With HSE06+SOC, we obtain for p-type carriers in La4PdO7 (C2/m) a Seebeck coefficient at 300 K (doping 1e+18 per cm³) of 689 μV/K, a Seebeck coefficient at 300 K (doping 1e+19 per cm³) of 491 μV/K, a Seebeck coefficient at 300 K (doping 1e+20 per cm³) of 293 μV/K and a Seebeck coefficient at 300 K (doping 1e+21 per cm³) of 96 μV/K.